monoclinic YCo<sub>4</sub>Ni<sub>8</sub> in C2/m by PBEsol+DMFT -> maximum long-time d-shell magnetic moment in the paramagnetic phase 0.857 μB, max. instantaneous d moment 1.596 μB
tetragonal CaCo<sub>2</sub>Si<sub>2</sub>N in I4/mmm by PBEsol+DMFT -> maximum long-time d-shell magnetic moment in the paramagnetic phase 0.133 μB, max. instantaneous d moment 1.339 μB
Ti5ZnGa2 in I4/mmm by PBEsol+DMFT -> maximum long-time d-shell magnetic moment in the paramagnetic phase 0.245 μB, max. instantaneous d moment 1.702 μB, ratio of the quasiparticle effective mass to the band mass 1.254
RhAg5 in P4/mmm by PBEsol+DMFT -> maximum long-time d-shell magnetic moment in the paramagnetic phase 0.357 μB, max. instantaneous d moment 1.251 μB, ratio of the quasiparticle effective mass to the band mass 1.359